compound	symmetry	theory	result
Li2B	R-3m, rhombohedral	PET-OMAD-S (machine-learned potential)	cell volume V (hexagonal axes, Z = 6) 253.1 Å³
NiAuAgIn2	P3m1	PET-OMat-S (machine-learned potential)	cell volume V (Z = 1) 97.92 Å³; volume per atom 19.58 Å³
Ga3InAs2P2	Pmm2, orthorhombic	DFT-PBEsol	cell volume V 180.7 Å³; number of formula units Z 1
stannite GaZn2CuS4	-	DFT-HSE06	cell volume V (Z = 2) 311.4 Å³
AlGa5Sb3As3	P3m1, trigonal	DFT-PBEsol	cell volume V 309.4 Å³; number of atoms in the cell 12; volume per atom 25.78 Å³
alpha-caesium chloride	Pm-3m, cubic	DFT-PBEsol	cell volume V (Z = 1) 67.06 Å³; volume per atom 33.53 Å³
Ga4PtKGe2	P4/mmm, tetragonal	r2SCAN+rVV10	cell volume V 156.0 Å³; number of formula units Z 1
AlGa2As3	Imm2, orthorhombic	DFT-r2SCAN	cell volume V 273.6 Å³; number of formula units Z 2
Hg4S2SeTe	Amm2, orthorhombic	Stillinger-Weber (force field)	cell volume V 444.9 Å³; number of formula units Z 2
MgCuSb	P63mc	DFT-r2SCAN	cell volume V 117.1 Å³; number of formula units Z 2
fluorite-type palladium dihydride	-	DFT-r2SCAN	cell volume V 87.36 Å³; number of formula units Z 4
Ta2HfS2Se4	P3m1, trigonal	rev-vdW-DF2	cell volume V 203.6 Å³; number of formula units Z 1
Lu7CsSe11	Cmce, orthorhombic	DFT-HSE06	cell volume V 4405 Å³; number of formula units Z 8
IrCrTi2	Fm-3m, cubic	PET-OMat-S (machine-learned potential)	cell volume V (Z = 4) 230.9 Å³; volume per atom 14.43 Å³
A15 trichromium silicide	-	mBEEF	cell volume V (8 atoms) 87.54 Å³; volume per atom 10.94 Å³
Na2RbCs3As2	P3m1, trigonal	DFT-PBEsol	cell volume V (8 atoms) 302.8 Å³
Rb2VOF5	Imm2	r2SCAN+U	cell volume V 403.9 Å³; number of formula units Z 2
TiHfSi	P4/nmm, tetragonal	WC	cell volume V (Z = 2) 100.9 Å³
In2GaN2As	P3m1	DFT (LDA)	cell volume V (Z = 1) 103.2 Å³; volume per atom 17.20 Å³
Si2CGe	Cm	DFT-PBE	cell volume V 356.9 Å³; number of atoms in the cell 24
La2Rh3Al	R-3m	PET-OMat-S (machine-learned potential)	cell volume V (hexagonal axes, 18 atoms) 349.8 Å³
AlGa3PAs3	Amm2, orthorhombic	MS-B86bl	cell volume V 362.7 Å³; number of formula units Z 2
elemental magnesium (Mg)	P-6m2, hexagonal	r2SCAN+rVV10	cell volume V 685.6 Å³; number of atoms in the cell 29
AlGaCu2O4	P2/m, monoclinic	DFT-r2SCAN	cell volume V (8 atoms) 83.20 Å³